ordered GaTe0.5Se0.5 (space group P-6m2), P-6m2 configuration, 0% heteroatomic pairs | DFT-LDA (remark: doubtful: it includes the strain energy of another functional's geometry) | ΔE relative to the P-6m2 ordered structure (33% unlike pairs) 0.411 meV/atom